With rev-vdW-DF2, we obtain for N (space group C2/m) (at 2 GPa) an electron effective mass m* of 1.57 m_0.
With r2SCAN, we obtain for Ag<sub>2</sub>SiSe<sub>3</sub> (space group Cc) an electron effective mass m* of 0.23 m_0.
With r2SCAN, we obtain for AgOs(PO<sub>4</sub>)<sub>2</sub> (space group C2/m) an electron effective mass m* of 14.00 m_0.
With r2SCAN, we obtain for ZnMoN<sub>2</sub> (space group P6<sub>3</sub>/mmc) an electron effective mass m* of 0.53 m_0.
With r²SCAN+U, we obtain for cubic Cs3CeF6 (space group Fm-3m) an electron effective mass m* of 0.51 m_0.
With r2SCAN, we obtain for Li<sub>6</sub>NBr<sub>3</sub> (space group Fm-3m) an electron effective mass m* of 0.37 m_0.
Calculations on SrInIO<sub>6</sub> (space group P-31c) with r2SCAN yield an electron effective mass m* of 0.50 m_0.
Calculations on Li2CaOsO6 (space group P21/c) with r2SCAN yield an electron effective mass m* of 0.75 m_0.
With r2SCAN, we obtain for Ca<sub>2</sub>Cu(PO<sub>4</sub>)<sub>2</sub> (space group C2/m) an electron effective mass m* of 11.00 m_0.
With r²SCAN+D3(BJ), we obtain for Sn<sub>2</sub>TiS<sub>2</sub>Se<sub>4</sub> (space group P3m1) (remark: doubtful) an electron effective mass m* of 0.90 m_0.
With r2SCAN, we obtain for BiCuNiS3 (space group P212121) an electron effective mass m* of 0.69 m_0.
Calculations on TlS2IO8 (space group C2/m) with r2SCAN yield an electron effective mass m* of 1.60 m_0.
Calculations on KPrSiS<sub>4</sub> (space group P2<sub>1</sub>) with r²SCAN+rVV10 yield an electron effective mass m* of 1.30 m_0.
With r²SCAN+rVV10, we obtain for Rb<sub>4</sub>H<sub>2</sub>BrCl (space group P2/m) an electron effective mass m* of 0.50 m_0.
With r²SCAN+rVV10, we obtain for Tl2PbI2Br2 (space group I4/mmm) an electron effective mass m* of 0.31 m_0.
With r²SCAN+U, we obtain for MnO(SO<sub>4</sub>) (space group C2/c) an electron effective mass m* of 15.00 m_0.
Calculations on Ba<sub>3</sub>SrH<sub>6</sub>Br<sub>2</sub> (space group Cm) with PBEsol (remark: doubtful) yield an electron effective mass m* of 0.51 m_0.
Calculations on MnIn<sub>2</sub>Zr<sub>2</sub>S<sub>6</sub> (space group C2/m) with r2SCAN yield an electron effective mass m* of 0.98 m_0.
With r2SCAN, we obtain for CuCo<sub>4</sub>InSe<sub>8</sub> (space group F-43m) an electron effective mass m* of 0.62 m_0.
With r²SCAN+rVV10, we obtain for C<sub>2</sub>H<sub>6</sub>Cl<sub>3</sub>O<sub>2</sub>Ta (space group P-1) an electron effective mass m* of 31.00 m_0.
Calculations on Li<sub>3</sub>La<sub>2</sub>PuSe<sub>6</sub> (space group C2/m) with r²SCAN+rVV10 yield an electron effective mass m* of 13.00 m_0.
With r²SCAN+rVV10, we obtain for Sn<sub>2</sub>NbCl<sub>8</sub> (space group C2/m) an electron effective mass m* of 3.30 m_0.
With r²SCAN+rVV10, we obtain for USn2S4 (space group Pbam) an electron effective mass m* of 4.30 m_0.
Calculations on SrIrF<sub>6</sub> (space group P-1) with r2SCAN yield an electron effective mass m* of 13.00 m_0.